First-principles data

NiTiSnSe3 (P2_1/m) by r2SCAN+rVV10 => permittivity at 633 nm (ε1) 9.0, permittivity at 633 nm (ε2) 12
TiTa2Rh9 (P4/mmm) by r²SCAN => permittivity at 633 nm (ε1) 16, permittivity at 633 nm (ε2) 48
Hf6RuAs2 (P-62m) by r²SCAN => permittivity at 633 nm (ε1) -1.2, permittivity at 633 nm (ε2) 23
La2Ni5B4 (C2/m) by r²SCAN => permittivity at 633 nm (ε1) 0.96, permittivity at 633 nm (ε2) 18
D03 NdMg3 by r²SCAN => permittivity at 633 nm (ε1) -1.1, permittivity at 633 nm (ε2) 17
Ca3Au4Ga4 (Immm) by r²SCAN => permittivity at 633 nm (ε1) -7.4, permittivity at 633 nm (ε2) 14
CaSnSb2 (I4/mcm) by r2SCAN+rVV10 => permittivity at 633 nm (ε1) 11, permittivity at 633 nm (ε2) 26
CuInGa2 (Cmcm) by r²SCAN => permittivity at 633 nm (ε1) -38, permittivity at 633 nm (ε2) 24
ScZrIn (P6_3/mmc) by r²SCAN => permittivity at 633 nm (ε1) 2.5, permittivity at 633 nm (ε2) 16
CaSc3Pd4 (R-3m) by r²SCAN => permittivity at 633 nm (ε1) -5.8, permittivity at 633 nm (ε2) 7.2
Nb8Zn (I4/mmm) by r²SCAN => permittivity at 633 nm (ε1) -10, permittivity at 633 nm (ε2) 25
MgIn12Bi6 (R-3m) by r2SCAN+rVV10 => permittivity at 633 nm (ε1) -25, permittivity at 633 nm (ε2) 23
Y3Pd3Cu2 (Cmcm) by r²SCAN => permittivity at 633 nm (ε1) -4.1, permittivity at 633 nm (ε2) 14
Sr2Ir4InGa3 (P-4m2) by r²SCAN => permittivity at 633 nm (ε1) -3.6, permittivity at 633 nm (ε2) 24
CaIn2Ge2 (P-3m1) by r²SCAN => permittivity at 633 nm (ε1) 20, permittivity at 633 nm (ε2) 24
LaNbN2 (Pnma) by r²SCAN => permittivity at 633 nm (ε1) 0.35, permittivity at 633 nm (ε2) 9.6
La2PdPt3Sb4 (P-4m2) by r²SCAN => permittivity at 633 nm (ε1) 4.3, permittivity at 633 nm (ε2) 18
Mg3RhBi (Pm) by r²SCAN => permittivity at 633 nm (ε1) -3.4, permittivity at 633 nm (ε2) 20
BaSrPt2Sn4 (Amm2) by r²SCAN => permittivity at 633 nm (ε1) 3.1, permittivity at 633 nm (ε2) 13
Hf4AgAuN2 (Amm2) by r²SCAN => permittivity at 633 nm (ε1) -0.21, permittivity at 633 nm (ε2) 23
ZrPd7 (I4/mmm) by r²SCAN => permittivity at 633 nm (ε1) -4.2, permittivity at 633 nm (ε2) 33
Zr2TiRh5 (Pbam) by r²SCAN => permittivity at 633 nm (ε1) 6.6, permittivity at 633 nm (ε2) 24
MnBe12 (I4/mmm) by r²SCAN => permittivity at 633 nm (ε1) 4.4, permittivity at 633 nm (ε2) 17
α-ZrSb2 by r²SCAN => permittivity at 633 nm (ε1) 9.2, permittivity at 633 nm (ε2) 24
LaIr2Ga3 (Cmcm) by r²SCAN => permittivity at 633 nm (ε1) -4.8, permittivity at 633 nm (ε2) 16
TiMoGaC (P-6m2) by r²SCAN => permittivity at 633 nm (ε1) 2.8, permittivity at 633 nm (ε2) 19
TiZn16 (Cmcm) by r²SCAN => permittivity at 633 nm (ε1) -8.0, permittivity at 633 nm (ε2) 42
CaLaPd5Ge2 (P4/mmm) by r²SCAN => permittivity at 633 nm (ε1) 0.36, permittivity at 633 nm (ε2) 19
Ba4LaBi3O12 (Im-3m) by r²SCAN => permittivity at 633 nm (ε1) 4.6, permittivity at 633 nm (ε2) 2.3
CaGaSn (P63/mmc) by r²SCAN => permittivity at 633 nm (ε1) 14, permittivity at 633 nm (ε2) 30
CuAuZn2 (I-4m2) by r²SCAN => permittivity at 633 nm (ε1) -17, permittivity at 633 nm (ε2) 20
Ti4CSb (C2/c) by r²SCAN => permittivity at 633 nm (ε1) 3.3, permittivity at 633 nm (ε2) 18